Ba3Sr3Sb2N2 (#194), N monovacancy, at the allowed chemical potentials that minimize its formation energy by r2SCAN+rVV10 with HSE06 band edges (remark: further charges may be stable) → formation energy (E_F = E_g/2) -0.11 eV
beta-Sn (#141) by r2SCAN, with independent particles → k_film(193 nm) 2.14, real part of the film's complex refractive index at 193 nm 0.40